Simulation summary

With r2SCAN+rVV10, we obtain for As2GaLiZn (P-4m2) a magnetic moment of 0.00 μB per formula unit.

With PBEsol, we obtain for NbO4V (P-421m) (remark: other calculations of this phase find no net moment) a magnetic moment of 2.00 μB per formula unit.

With r2SCAN, we obtain for strontianite (CO3Sr) (Pnma) a magnetic moment of 0.00 μB per formula unit.

Calculations on As2Cu2Zn (Cmcm) with r2SCAN+rVV10 yield a magnetic moment of 0.00 μB per formula unit.

Calculations on Pt3Ni (P4/mmm) with HSE06 yield a magnetic moment of 2.00 μB per formula unit.

Calculations on CsCuSe3Zn2 (Ama2) with HSE06 yield a magnetic moment of 0.00 μB per formula unit.

With BEEF-vdW, we obtain for Co2Ga2Se5 (P-3m1) (remark: another spin order may be lower) a magnetic moment of 2.00 μB per formula unit.

With r2SCAN, we obtain for TlAsTeO6 (P312) a magnetic moment of 0.00 μB per formula unit.

Calculations on TiMn3Co4 (Im-3m) with r2SCAN yield a magnetic moment of 13.16 μB per formula unit.

Calculations on FePd (R-3m) with revTPSS yield a magnetic moment of 3.30 μB per formula unit.

With PBE, we obtain for Ge6Mn6Ti (Immm) a magnetic moment of 12.07 μB per formula unit.

Calculations on PrCuO3 (R-3c) with MS-PBEl (remark: other calculations of this phase find no net moment) yield a magnetic moment of 1.91 μB per formula unit.